First-principles data

Formula, Space group, System, Theory, Result
Ga2 In6 O8 Pt1, "Fm-3m, #225", at 600 K, r2SCAN, cubic anharmonic force as a percentage of the harmonic force at classical thermal displacements 23; Γ_4ph as a percentage of Γ_total for heat-carrying phonons 11; percentage contribution of tunneling to thermal conductivity 9
Ir3 La6 Pt1, "P21/m, #11", -, r2SCAN, plasma energy 2.01 eV; Fermi-surface rms average of vF 2.69 ×10⁵ m/s; product of resistivity and mean free path 35.3 ×10⁻¹⁶ Ω m²; min. plasma freq. 1.92 eV; plasma frequency along the direction where it is highest 2.10 eV; ρλ along the most favorable axis 33.5 ×10⁻¹⁶ Ω m²